First-principles data

At the r2SCAN+rVV10 level, Cs2ZrCl6(100) with an IrO2(110) overlayer shows a minimum distance across the interface d_min of 2.39 Å and an interface dipole of 2.97 eV.

According to r²SCAN, BeS (space group P63mc) has a S 3p orbital occupancy per atom of 4.5 and a DOS-weighted average of E − E_VBM over occupied S 3p states of -2.75 eV.

According to r²SCAN, SrRh2SnAs (space group P4/nmm) has a spectral width of the indefinite-permittivity range of 0.00 eV and an avg. Im ε_inter for λ from 800 to 2500 nm of 32.

At the optB88-vdW level, Ag2Au2TeSe (space group Cmm2) shows a volume of 26.1 A^3/atom.

At the r2SCAN+SOC level, NiPt6Al2 (space group Fmmm) shows a Ni orbital moment for magnetization along the a axis of -0.012 Bohr magnetons.

At the GGA-PBEsol level, In2AlP2As (space group P-3m1) shows a lowest ω_opt(Γ) (< 0 if imaginary) of 83.82 cm-1, a basal-plane resistivity due to electron-phonon scattering at room temperature of 38.31 micro-ohm cm, a phonon-induced electrical resistivity in the c direction at room temperature of 40.08 micro-ohm cm, a λep of 0.880 and an electron mean free path (EMFP) at room temperature of 3.694 nm.

According to r²SCAN, a (0001)-oriented surface of CeMg2Ni9 (space group R-3m) (outermost layer Ni, subsurface Mg and, on the other side, outermost layer Mg, subsurface 3 Ni) has an average surface energy of 1.92 J/m^2 and an azimuthally averaged mean surface stress (tensile > 0) of 1.2 N/m.

At the r2SCAN+rVV10 level, Rb2PtS2(001) with a Co2Si(100) overlayer, coincidence cell 2 shows a minimum distance across the interface d_min of 2.23 Å and an interface dipole of 3.77 eV.